[DFT-r2SCAN] Bi2 Ni1 Y1 in P4/nmm, no. 129: electrons per atom (filled shells, Y 4d) = 2.1, band centre from the Fermi level (filled shells, Y 4d) = -2.47 eV, electrons per atom (filled shells, Ni 3d) = 9.0, band centre from the Fermi level (filled shells, Ni 3d) = -1.63 eV, electrons per atom (filled shells, Bi 6s) = 1.7, band centre from the Fermi level (filled shells, Bi 6s) = -11.26 eV